Simulation summary

Crystal; Symmetry; Case; Functional; Result
Fe6ScAlN; P4/mmm, no. 123; (2,2) superlattice; PBEsol; theoretical band gap 0.00 eV
Ca4BiNTe; Cmcm, no. 63; -; r2SCAN+rVV10; "elastic stiffness constant C44 23.6 GPa; elastic stiffness constant C55 44.3 GPa; elastic stiffness constant C66 23.4 GPa"